Calculated properties

TiVSn2S8 in No. 10 was studied in PBEsol+DMFT, where its electronic heat capacity coefficient γ equals 32.27 mJ/(mol K²).
Within r2SCAN meta-GGA, Ca2Pd9Sn3 in No. 63 is found to have an energy above hull of 0.0 meV/atom, a cohesive energy of 4.29 eV/atom, a states at Fermi level of 0.42 per eV per atom, an unenhanced Sommerfeld coefficient of 13.9 mJ/(mol K²), a density of 9.02 g/cm³ and a formation energy with spin-orbit coupling of -0.652 eV/atom.
Within r2SCAN meta-GGA, TiNbFeCo in No. 216 is found to have an energy above hull of 63 meV/atom, a cohesive energy of 5.29 eV/atom, a states at Fermi level of 0.69 per eV per atom, an unenhanced Sommerfeld coefficient of 6.48 mJ/(mol K²) and a density of 7.62 g/cm³.
VFe3Pt12 in No. 123 was studied in r2SCAN meta-GGA, where its energy above hull equals 0.0 meV/atom, its cohesive energy equals 5.79 eV/atom, its states at Fermi level equals 0.69 per eV per atom, its unenhanced Sommerfeld coefficient equals 25.9 mJ/(mol K²), its density equals 18.09 g/cm³ and its formation energy with spin-orbit coupling equals -0.343 eV/atom.
MnPt3Se8 in R-3m was studied in r²SCAN+rVV10, where its vibrational entropy (50 K) equals 48 J/(mol K), its vibrational entropy (100 K) equals 142 J/(mol K), its vibrational entropy (200 K) equals 302 J/(mol K), its vibrational entropy (298 K) equals 412 J/(mol K), its vibrational entropy (600 K) equals 614 J/(mol K) and its vibrational entropy (1000 K) equals 766 J/(mol K).
Within r²SCAN+rVV10, a-InSiGeOx (In:Si:Ge = 66:22:12) (remark: a learned potential made the glass) is found to have a vibrational entropy at 300 K of 2.42 k_B per atom and a zero-point energy of 73.3 meV/atom.
CaIrSn in No. 62 was studied in r2SCAN meta-GGA, where its energy above hull equals 1 meV/atom, its cohesive energy equals 4.80 eV/atom, its states at Fermi level equals 0.52 per eV per atom, its unenhanced Sommerfeld coefficient equals 3.69 mJ/(mol K²), its density equals 8.94 g/cm³ and its formation energy with spin-orbit coupling equals -0.620 eV/atom.
LaRh3Sn2 in No. 183 was studied in r2SCAN meta-GGA, where its energy above hull equals 0.0 meV/atom, its cohesive energy equals 5.22 eV/atom, its states at Fermi level equals 0.29 per eV per atom, its unenhanced Sommerfeld coefficient equals 4.14 mJ/(mol K²), its density equals 9.33 g/cm³ and its formation energy with spin-orbit coupling equals -0.759 eV/atom.
Within PBEsol+DMFT, Ni3Au2In2 (0001) in No. 166 (film 6.7 angstroms in thickness) is found to have an electronic heat capacity coefficient γ of 15.029 mJ/(mol K²).
Within r2SCAN meta-GGA, Ti2CoIr in No. 225 is found to have an energy above hull of 0.0 meV/atom, a cohesive energy of 6.04 eV/atom, a states at Fermi level of 0.58 per eV per atom, an unenhanced Sommerfeld coefficient of 5.48 mJ/(mol K²), a density of 10.12 g/cm³ and a formation energy with spin-orbit coupling of -0.736 eV/atom.
Within PBEsol+DMFT, TaPd in No. 129 is found to have an electronic heat capacity coefficient γ of 2.246 mJ/(mol K²).
Within r2SCAN meta-GGA, Ni–Hf metallic glass (78 at.% Ni and 22 at.% Hf) (remark: a learned potential made the glass; some cells are partly ordered) is found to have a vibrational entropy at 300 K of 4.03 k_B per atom and a zero-point energy of 32.0 meV/atom.